DFT results

At the GGA-PBEsol level, ZnTeSe$_4$ (P2/c) shows a unit cell volume of 318.7 Å³ and a number of atoms in the cell of 12.
According to GGA-PBEsol, SrAl$_4$ (Fmmm) has a unit cell volume of 436.3 Å³ and a number of formula units Z of 4.
According to r²SCAN, ZrTaCN (P3m1) has a unit cell volume (4 atoms) of 46.35 Å³ and a volume per atom of 11.59 Å³.
At the r2SCAN+D3(BJ) level, ZrCl$_3$ (zirconium trichloride) (P6$_3$/mcm) shows a unit cell volume of 209.5 Å³ and a number of formula units Z of 2.
According to GGA-PBEsol, CaF$_2$ (calcium fluoride) (P4$_2$/mnm) has a unit cell volume (Z = 2) of 94.38 Å³.
According to GGA-PBE, WMn (Cmmm) has a unit cell volume of 55.61 Å³ and a number of atoms in the cell of 4.
According to GGA-PBE, Nb$_2$VPd$_7$Ni$_2$ (Pmmn) has a unit cell volume of 352.6 Å³, a number of atoms in the cell of 24 and a volume per atom of 14.69 Å³.
According to GGA-PBEsol, MgCd2S3 (Cmc21) has a unit cell volume (Z = 4) of 575.0 Å³.